DFT results

r2SCAN+U run on monoclinic NpPb₂Ag₂O₆ (space group C2/m) finished: unit cell volume = 443.5 Å³, number of atoms in the cell = 22
r2SCAN+U run on trigonal Cr₃TeBr₇ (space group P3m1) finished: unit cell volume = 313.6 Å³, number of formula units Z = 1, volume per atom = 28.51 Å³
r2SCAN+rVV10 run on LiInS2 (space group Pna21) finished: unit cell volume = 360.5 Å³, number of atoms in the cell = 16
DFT (PBE) run on trigonal VTaN₂ (space group P3m1) finished: unit cell volume (4 atoms) = 47.81 Å³, volume per atom = 11.95 Å³
DFT-LDA run on NiCu3 (space group I4/mmm) finished: unit cell volume = 84.54 Å³, number of atoms in the cell = 8
r2SCANh run on monoclinic Ga₈CuAg₁₅B₈O₃₂ (space group C2) finished: unit cell volume = 1422 Å³, number of atoms in the cell = 128
r2SCAN+D3(BJ) run on tetragonal InHg₂AgS₄ (space group I4̄2m) finished: unit cell volume = 398.7 Å³, number of formula units Z = 2
DFT (r2SCAN) run on tetragonal CdSrSbH (space group P4/nmm) finished: unit cell volume (8 atoms) = 187.1 Å³
DFT (PBEsol) run on monoclinic La₄N₂O₃ (space group C2/m) finished: unit cell volume = 338.6 Å³, number of formula units Z = 2, volume per atom = 18.81 Å³
DFT (r2SCAN) run on Sc2Pd3Ag (space group P4mm) finished: unit cell volume (6 atoms) = 103.8 Å³, volume per atom = 17.30 Å³
DFT (r2SCAN) run on tetragonal LiSbN₂ (space group I4̄2d) finished: unit cell volume = 211.0 Å³, number of atoms in the cell = 16
DFT (r2SCAN) run on Ba2FeSbO6 (space group P4/mmm) finished: unit cell volume = 133.9 Å³, number of atoms in the cell = 10